Simulation summary

r2SCAN+rVV10 run on As2Te3 [P-3m1] finished: net magnetization = 0.00 μB/atom
r2SCAN shifted to the HSE06 gap run on ThHfN2Se [P21/m] finished: n(0) = 2.54, ε∞ = 6.45, refractive index at 589 nm = 2.68, static electronic birefringence = 0.134, birefringence value (Δn) at λ = 589 nm = 0.159, reciprocal dispersive power = 14